Simulation summary

Within r²SCAN, Rb2U3O8(IO3)4 (#2) is found to have an elastic constant (C24) of -2.7 GPa, an elastic constant (C25) of 7.2 GPa, an elastic constant (C26) of -8.4 GPa, an elastic constant (C34) of -4.9 GPa, an elastic constant (C35) of -1.3 GPa and an elastic constant (C36) of -0.2 GPa.
Within r²SCAN, Ag4GaAl3 (#12) is found to have an elastic constant (C44) of 3.6 GPa, an elastic constant (C55) of 24.7 GPa, an elastic constant (C66) of 29.5 GPa, an elastic constant (C15) of 13.6 GPa, an elastic constant (C25) of -16.9 GPa and an elastic constant (C35) of 9.0 GPa.